According to DFT-r2SCAN, GeW2O6 in Cmcm has a total spin moment of 0.00 μB/formula unit.